Computed values

| Compound | Space group | Theory | Result |
|---|---|---|---|
| LiMgSbO4 | C2/m, No. 12 | DFT (r2SCAN) | volume of the unit cell 309.4 Å³; number of atoms in the cell 28; volume per atom 11.05 Å³ |
| Cd5Be3S7Te | Cm, No. 8 | DFT (PBEsol) | unit cell volume (Z = 2) 677.0 Å³ |
| cesium hexafluorobromate(V) | R-3m, No. 166 | SevenNet-0 (machine-learned potential) | unit-cell volume (hexagonal axes) 517.9 Å³; number of atoms in the cell 24 |
| mercuric cyanamide | C2/m, No. 12 | DFT (PBEsol) | volume of the unit cell 111.5 Å³; number of atoms in the cell 8; volume per atom 13.93 Å³ |
| beta-chromium orthophosphate | Cmcm, No. 63 | r2SCAN+U | unit-cell volume (Z = 4) 248.2 Å³; volume per atom 10.34 Å³ |
| TiPt3S8 | P-3m1, No. 164 | rev-vdW-DF2 | unit cell volume (Z = 1) 223.4 Å³ |
| hafnium(IV) sulfide | Pca21, No. 29 | PBEsol0 | unit cell volume 230.5 Å³; number of formula units Z 4 |
| Ca3PbSe4 | Pmmm | DFT (LDA) | conventional cell volume 203.3 Å³; number of atoms in the cell 8 |
| alpha-caesium lead chloride | - | r2SCAN+D4 | unit cell volume 180.7 Å³; number of formula units Z 1; volume per atom 36.14 Å³ |
| TiHfNbIr | F-43m, No. 216 | SevenNet-0 (machine-learned potential) | cell volume V 275.0 Å³; number of atoms in the cell 16 |
| ordered PbS0.5Se0.5 | R-3m, No. 166 | DFT (PBE) | unit cell volume (hexagonal axes, 12 atoms) 342.4 Å³ |
| CsB3H8 | Cmcm | DFT (r2SCAN) | cell volume V 559.7 Å³; number of atoms in the cell 48 |